DFT results

According to r2SCAN + spin-orbit coupling, ZrSnS3 [Pnma] (remark: The undoped crystal's own electrons and holes change the coefficient by 10 μV/K or more up to 10¹⁸ per cm³ at 900 K, and the second set's often at heavier doping and lower temperature too. Those values hang on the gap, and on giving electrons and holes the same relaxation time. r2SCAN usually makes a gap too narrow. HSE06 gives these bands a gap of 1.52 eV) has a σa/τ (undoped, 600 K) of 9.4e-05 ×10¹⁸ per Ω m s, a σa/τ (undoped, 900 K) of 0.0052 ×10¹⁸ per Ω m s, a b-axis electrical conductivity per relaxation time σ/τ of the undoped material at 600 K of 0.00033 ×10¹⁸ per Ω m s, a b-axis electrical conductivity per relaxation time σ/τ of the undoped material at 900 K of 0.022 ×10¹⁸ per Ω m s, an intrinsic c-axis conductivity per unit relaxation time (σc/τ) at T = 600 K of 5.8e-05 ×10¹⁸ per Ω m s and an intrinsic c-axis conductivity per unit relaxation time (σc/τ) at T = 900 K of 0.0035 ×10¹⁸ per Ω m s.
At the HSE06 + spin-orbit coupling level, BeGeSb2 [I-42d] shows a σa/τ (undoped, 300 K) of 0.0013 ×10¹⁸ per Ω m s, a σa/τ (undoped, 600 K) of 0.13 ×10¹⁸ per Ω m s, a σa/τ (undoped, 900 K) of 0.76 ×10¹⁸ per Ω m s, an intrinsic c-axis conductivity per unit relaxation time (σc/τ) at T = 300 K of 0.00091 ×10¹⁸ per Ω m s, an intrinsic c-axis conductivity per unit relaxation time (σc/τ) at T = 600 K of 0.090 ×10¹⁸ per Ω m s and an intrinsic c-axis conductivity per unit relaxation time (σc/τ) at T = 900 K of 0.55 ×10¹⁸ per Ω m s.
At the r2SCAN + spin-orbit coupling level, RhSbS4 [C2/m, #12] (remark: The undoped crystal's own electrons and holes change the coefficient by 10 μV/K or more up to 10¹⁸ per cm³ at 900 K, and the second set's often at heavier doping and lower temperature too. Those values hang on the gap, and on giving electrons and holes the same relaxation time. r2SCAN usually makes a gap too narrow. HSE06 gives these bands a gap of 1.69 eV) shows an intrinsic conductivity per unit relaxation time (σ/τ) at T = 600 K of 5.8e-05 ×10¹⁸ per Ω m s and an intrinsic conductivity per unit relaxation time (σ/τ) at T = 900 K of 0.0066 ×10¹⁸ per Ω m s.
According to r2SCAN + spin-orbit coupling, Pt5InAs (platinum indium arsenide) [P4/mmm, #123] (remark: The undoped crystal's own electrons and holes change the coefficient by 10 μV/K or more up to 10²⁰ per cm³ at 300 K, up to 10²¹ at 600 K and up to 10²¹ at 900 K, and the second set's often at heavier doping and lower temperature too. Those values, of which some even have their sign reversed, hang on the overlap, and on giving electrons and holes the same relaxation time. r2SCAN can close a real gap. HSE06 gives these bands no gap) has an intrinsic conductivity per unit relaxation time (σ/τ) at T = 300 K of 170 ×10¹⁸ per Ω m s, an intrinsic conductivity per unit relaxation time (σ/τ) at T = 600 K of 170 ×10¹⁸ per Ω m s and an intrinsic conductivity per unit relaxation time (σ/τ) at T = 900 K of 180 ×10¹⁸ per Ω m s.
According to r2SCAN + spin-orbit coupling, skutterudite iridium triantimonide (remark: The undoped crystal's own electrons and holes change the coefficient by 10 μV/K or more up to 10¹⁸ per cm³ at 600 K and up to 10¹⁸ at 900 K, and the second set's often at heavier doping and lower temperature too. Those values hang on the gap, and on giving electrons and holes the same relaxation time. HSE06 gives these bands a gap of 0.70 eV) has an intrinsic conductivity per unit relaxation time (σ/τ) at T = 300 K of 0.00054 ×10¹⁸ per Ω m s, an intrinsic conductivity per unit relaxation time (σ/τ) at T = 600 K of 0.058 ×10¹⁸ per Ω m s and an intrinsic conductivity per unit relaxation time (σ/τ) at T = 900 K of 0.39 ×10¹⁸ per Ω m s.
At the r2SCAN + spin-orbit coupling level, AgVF6 (silver vanadium fluoride) [P42/mcm, #132] (remark: The undoped crystal's own electrons and holes change the coefficient by 10 μV/K or more up to 10¹⁹ per cm³ at 900 K, and the second set's often at heavier doping and lower temperature too. Those values hang on the gap, and on giving electrons and holes the same relaxation time. r2SCAN usually makes a gap too narrow. HSE06 gives these bands a gap of 2.40 eV; The holes are so heavy that they may hop rather than move in bands, which the calculation assumes) shows an intrinsic conductivity per unit relaxation time (σ/τ) at T = 600 K of 7.7e-05 ×10¹⁸ per Ω m s and an intrinsic conductivity per unit relaxation time (σ/τ) at T = 900 K of 0.0050 ×10¹⁸ per Ω m s.
At the HSE06 + spin-orbit coupling level, ordered Bi2Te1.5Se1.5 [Cm, #8] shows an undoped electrical conductivity over relaxation time along the best-conducting direction at 300 K of 0.051 ×10¹⁸ per Ω m s, an undoped electrical conductivity over relaxation time along the best-conducting direction at 600 K of 1.1 ×10¹⁸ per Ω m s, an undoped electrical conductivity over relaxation time along the best-conducting direction at 900 K of 3.7 ×10¹⁸ per Ω m s, a second-largest principal value of intrinsic σ/τ at 300 K of 0.046 ×10¹⁸ per Ω m s, a second-largest principal value of intrinsic σ/τ at 600 K of 1.0 ×10¹⁸ per Ω m s and a second-largest principal value of intrinsic σ/τ at 900 K of 3.5 ×10¹⁸ per Ω m s.
At the HSE06 + spin-orbit coupling level, Ag5BiSe4 (silver bismuth selenide) [Immm, #71] shows a σa/τ (undoped, 300 K) of 0.0042 ×10¹⁸ per Ω m s, a σa/τ (undoped, 600 K) of 0.57 ×10¹⁸ per Ω m s, a σa/τ (undoped, 900 K) of 3.4 ×10¹⁸ per Ω m s, a b-axis electrical conductivity per relaxation time σ/τ of the undoped material at 300 K of 0.0024 ×10¹⁸ per Ω m s, a b-axis electrical conductivity per relaxation time σ/τ of the undoped material at 600 K of 0.30 ×10¹⁸ per Ω m s and a b-axis electrical conductivity per relaxation time σ/τ of the undoped material at 900 K of 1.7 ×10¹⁸ per Ω m s.
According to HSE06 + spin-orbit coupling, ordered Zr0.5Ti0.5Se2 [P2/m, #10] has an intrinsic conductivity per unit relaxation time (σ/τ) at T = 300 K of 0.018 ×10¹⁸ per Ω m s, an intrinsic conductivity per unit relaxation time (σ/τ) at T = 600 K of 0.57 ×10¹⁸ per Ω m s and an intrinsic conductivity per unit relaxation time (σ/τ) at T = 900 K of 2.5 ×10¹⁸ per Ω m s.
According to r2SCAN + spin-orbit coupling, SrCaZnAs2 (strontium calcium zinc arsenide) [Cmc21, #36] (remark: The undoped crystal's own electrons and holes change the coefficient by 10 μV/K or more up to 10¹⁸ per cm³ at 900 K, and the second set's often at heavier doping and lower temperature too. Those values hang on the gap, and on giving electrons and holes the same relaxation time. r2SCAN usually makes a gap too narrow. HSE06 gives these bands a gap of 1.24 eV) has an intrinsic conductivity per unit relaxation time (σ/τ) at T = 600 K of 0.00028 ×10¹⁸ per Ω m s and an intrinsic conductivity per unit relaxation time (σ/τ) at T = 900 K of 0.013 ×10¹⁸ per Ω m s.
At the r2SCAN + spin-orbit coupling level, Au3SnP7 (gold tin phosphide) [P21/m, #11] (remark: The undoped crystal's own electrons and holes change the coefficient by 10 μV/K or more up to 10¹⁹ per cm³ at 300 K, up to 10²⁰ at 600 K and up to 10²⁰ at 900 K, and the second set's often at heavier doping and lower temperature too. Those values, of which some even have their sign reversed, hang on the gap, and on giving electrons and holes the same relaxation time. r2SCAN usually makes a gap too narrow. HSE06 gives these bands a gap of 0.47 eV) shows a σ3/τ (undoped, 300 K) of 0.063 ×10¹⁸ per Ω m s, a σ3/τ (undoped, 600 K) of 0.60 ×10¹⁸ per Ω m s and a σ3/τ (undoped, 900 K) of 1.7 ×10¹⁸ per Ω m s.
According to r2SCAN + spin-orbit coupling, WAl5 intermetallic [P6322, #182] (remark: The undoped crystal's own electrons and holes change the coefficient by 10 μV/K or more up to 10²¹ per cm³ at 300 K, up to 10²¹ at 600 K and up to 10²¹ at 900 K, and the second set's often at heavier doping and lower temperature too. Those values, of which some even have their sign reversed, hang on the overlap, and on giving electrons and holes the same relaxation time. HSE06 gives these bands no gap) has an intrinsic conductivity per unit relaxation time (σ/τ) at T = 300 K of 330 ×10¹⁸ per Ω m s, an intrinsic conductivity per unit relaxation time (σ/τ) at T = 600 K of 330 ×10¹⁸ per Ω m s and an intrinsic conductivity per unit relaxation time (σ/τ) at T = 900 K of 320 ×10¹⁸ per Ω m s.
At the r2SCAN + spin-orbit coupling level, BaAu2Se2 (barium gold selenide) [I41/amd, #141] shows a σa/τ (undoped, 900 K) of 0.00052 ×10¹⁸ per Ω m s and an intrinsic c-axis conductivity per unit relaxation time (σc/τ) at T = 900 K of 0.00063 ×10¹⁸ per Ω m s.
At the HSE06 + spin-orbit coupling level, Na2PdSe2 [Cmc21] shows a σa/τ (undoped, 900 K) of 0.0021 ×10¹⁸ per Ω m s, a b-axis electrical conductivity per relaxation time σ/τ of the undoped material at 900 K of 0.00035 ×10¹⁸ per Ω m s and an intrinsic c-axis conductivity per unit relaxation time (σc/τ) at T = 900 K of 0.00076 ×10¹⁸ per Ω m s.
According to HSE06 + spin-orbit coupling, BiCu2AlSe4 (bismuth copper aluminum selenide) [I-42m, #121] has an intrinsic conductivity per unit relaxation time (σ/τ) at T = 300 K of 0.0022 ×10¹⁸ per Ω m s, an intrinsic conductivity per unit relaxation time (σ/τ) at T = 600 K of 0.22 ×10¹⁸ per Ω m s and an intrinsic conductivity per unit relaxation time (σ/τ) at T = 900 K of 1.2 ×10¹⁸ per Ω m s.
According to r2SCAN + spin-orbit coupling, Rb2PtC2 (rubidium platinum carbide) [P-3m1, #164] (remark: The undoped crystal's own electrons and holes change the coefficient by 10 μV/K or more up to 10¹⁹ per cm³ at 900 K, and the second set's often at heavier doping and lower temperature too. Those values hang on the gap, and on giving electrons and holes the same relaxation time. r2SCAN usually makes a gap too narrow. HSE06 gives these bands a gap of 1.49 eV) has an intrinsic conductivity per unit relaxation time (σ/τ) at T = 600 K of 0.0037 ×10¹⁸ per Ω m s and an intrinsic conductivity per unit relaxation time (σ/τ) at T = 900 K of 0.12 ×10¹⁸ per Ω m s.
At the r2SCAN + spin-orbit coupling level, CuAuGa2S4 (copper gold gallium sulfide) [I-4, #82] (remark: The undoped crystal's own electrons and holes change the coefficient by 10 μV/K or more up to 10¹⁹ per cm³ at 900 K, and the second set's often at heavier doping and lower temperature too. Those values hang on the gap, and on giving electrons and holes the same relaxation time. r2SCAN usually makes a gap too narrow. HSE06 gives these bands a gap of 1.59 eV) shows an intrinsic conductivity per unit relaxation time (σ/τ) at T = 600 K of 0.0028 ×10¹⁸ per Ω m s and an intrinsic conductivity per unit relaxation time (σ/τ) at T = 900 K of 0.067 ×10¹⁸ per Ω m s.
At the r2SCAN + spin-orbit coupling level, MoAl3 intermetallic [C2/m, #12] (remark: The undoped crystal's own electrons and holes change the coefficient by 10 μV/K or more up to 10²⁰ per cm³ at 300 K, up to 10²¹ at 600 K and up to 10²¹ at 900 K, and the second set's often at heavier doping and lower temperature too. Those values, of which some even have their sign reversed, hang on the overlap, and on giving electrons and holes the same relaxation time. HSE06 gives these bands a gap of 0.09 eV) shows an undoped electrical conductivity over relaxation time along the best-conducting direction at 300 K of 5.2 ×10¹⁸ per Ω m s, an undoped electrical conductivity over relaxation time along the best-conducting direction at 600 K of 9.3 ×10¹⁸ per Ω m s, an undoped electrical conductivity over relaxation time along the best-conducting direction at 900 K of 14 ×10¹⁸ per Ω m s, a second-largest principal value of intrinsic σ/τ at 300 K of 3.9 ×10¹⁸ per Ω m s, a second-largest principal value of intrinsic σ/τ at 600 K of 7.3 ×10¹⁸ per Ω m s and a second-largest principal value of intrinsic σ/τ at 900 K of 12 ×10¹⁸ per Ω m s.
At the HSE06 + spin-orbit coupling level, Ba4BiPO [I4mm, #107] shows a σa/τ (undoped, 600 K) of 0.0049 ×10¹⁸ per Ω m s, a σa/τ (undoped, 900 K) of 0.081 ×10¹⁸ per Ω m s, an intrinsic c-axis conductivity per unit relaxation time (σc/τ) at T = 600 K of 0.00075 ×10¹⁸ per Ω m s and an intrinsic c-axis conductivity per unit relaxation time (σc/τ) at T = 900 K of 0.011 ×10¹⁸ per Ω m s.
According to HSE06 + spin-orbit coupling, ZnSiP [C2/m] has an intrinsic conductivity per unit relaxation time (σ/τ) at T = 300 K of 0.0015 ×10¹⁸ per Ω m s, an intrinsic conductivity per unit relaxation time (σ/τ) at T = 600 K of 0.13 ×10¹⁸ per Ω m s and an intrinsic conductivity per unit relaxation time (σ/τ) at T = 900 K of 0.75 ×10¹⁸ per Ω m s.
At the HSE06 + spin-orbit coupling level, Nb3Sb2Te5 [I-43m, #217] shows an intrinsic conductivity per unit relaxation time (σ/τ) at T = 600 K of 0.00011 ×10¹⁸ per Ω m s and an intrinsic conductivity per unit relaxation time (σ/τ) at T = 900 K of 0.0081 ×10¹⁸ per Ω m s.
At the r2SCAN + spin-orbit coupling level, HgP2 [R3m] (remark: The undoped crystal's own electrons and holes change the coefficient by 10 μV/K or more up to 10¹⁸ per cm³ at 600 K and up to 10¹⁹ at 900 K, and the second set's often at heavier doping and lower temperature too. Those values, of which some even have their sign reversed, hang on the gap, and on giving electrons and holes the same relaxation time. r2SCAN usually makes a gap too narrow. HSE06 gives these bands a gap of 0.66 eV) shows a σa/τ (undoped, 600 K) of 0.085 ×10¹⁸ per Ω m s, a σa/τ (undoped, 900 K) of 1.3 ×10¹⁸ per Ω m s, an intrinsic c-axis conductivity per unit relaxation time (σc/τ) at T = 600 K of 0.031 ×10¹⁸ per Ω m s and an intrinsic c-axis conductivity per unit relaxation time (σc/τ) at T = 900 K of 0.50 ×10¹⁸ per Ω m s.
According to HSE06 + spin-orbit coupling, MgTiNi2Sb2 (magnesium titanium nickel antimonide) [I-42d, #122] has an intrinsic conductivity per unit relaxation time (σ/τ) at T = 300 K of 6.2e-05 ×10¹⁸ per Ω m s, an intrinsic conductivity per unit relaxation time (σ/τ) at T = 600 K of 0.036 ×10¹⁸ per Ω m s and an intrinsic conductivity per unit relaxation time (σ/τ) at T = 900 K of 0.42 ×10¹⁸ per Ω m s.
According to r2SCAN + spin-orbit coupling, Y2CuInS4 [Cmcm] (remark: The undoped crystal's own electrons and holes change the coefficient by 10 μV/K or more up to 10¹⁸ per cm³ at 900 K, and the second set's often at heavier doping and lower temperature too. Those values hang on the gap, and on giving electrons and holes the same relaxation time. r2SCAN usually makes a gap too narrow. HSE06 gives these bands a gap of 1.35 eV) has a σa/τ (undoped, 600 K) of 0.0025 ×10¹⁸ per Ω m s, a σa/τ (undoped, 900 K) of 0.074 ×10¹⁸ per Ω m s, a b-axis electrical conductivity per relaxation time σ/τ of the undoped material at 600 K of 0.0013 ×10¹⁸ per Ω m s, a b-axis electrical conductivity per relaxation time σ/τ of the undoped material at 900 K of 0.032 ×10¹⁸ per Ω m s, an intrinsic c-axis conductivity per unit relaxation time (σc/τ) at T = 600 K of 0.00033 ×10¹⁸ per Ω m s and an intrinsic c-axis conductivity per unit relaxation time (σc/τ) at T = 900 K of 0.0079 ×10¹⁸ per Ω m s.